Calculated properties

Calculations on CsFeCrO4 in I-4 with GGA-PBE yield a cell volume V of 283.2 Å³ and a number of formula units Z of 2.
Calculations on Pt$_{3}$VSe$_{8}$ in P$\bar{3}$m1, no. 164 with PBE+D3(BJ) yield a cell volume V (Z = 1) of 239.6 Å³.
With PBE+D3(BJ), we obtain for CdZnTe2 in P-4m2 a cell volume V (4 atoms) of 125.3 Å³.
Calculations on Ga$_{2}$TeSe in P$\bar{6}$m2, no. 187 with r2SCAN+rVV10 yield a cell volume V (8 atoms) of 219.8 Å³.